Calculations on BaPb3 (Pm-3m) with PET-OMAD-S (machine-learned potential) yield a cell volume of 127.9 Å³ and a number of formula units Z of 1.

With DFT-r2SCAN, we obtain for As2Fe2Pd (I4/mmm) a cell volume (10 atoms) of 150.7 Å³.

With DFT-HSE06, we obtain for ZrNbN (P4/nmm) a cell volume (Z = 2) of 85.78 Å³ and a volume per atom of 14.30 Å³.

With DFT-PBEsol, we obtain for cubic InN a cell volume of 124.2 Å³ and a number of formula units Z of 4.

Calculations on Hf3MoRu2 (P4/mmm) with DFT-r2SCAN yield a cell volume (Z = 1) of 103.6 Å³.

With HSE06+D3, we obtain for CO2-III (Cmce) (remark: doubtful: two programs disagree under rVV10) a cell volume (Z = 4) of 182.0 Å³.

With DFT-PBEsol, we obtain for AuIrSn2Zr2 (R3m) a cell volume (hexagonal axes) of 387.8 Å³ and a number of atoms in the cell of 18.

With SOGGA11, we obtain for MgTiPtZn (F-43m) a cell volume of 259.0 Å³ and a number of formula units Z of 4.

With DFT-HSE06, we obtain for Br3ClCs4 (Pm-3m) a cell volume of 386.3 Å³, a number of formula units Z of 1 and a volume per atom of 48.28 Å³.

With DFT-r2SCAN, we obtain for Mo3Te2O15 (Cc) a cell volume of 980.0 Å³ and a number of atoms in the cell of 80.

Calculations on beta-O3Te with AM05+SOC yield a cell volume (hexagonal axes) of 283.7 Å³ and a number of atoms in the cell of 24.

Calculations on ZrPd2Si2 (I4/mmm) with DFT (LDA) yield a cell volume (Z = 2) of 152.3 Å³.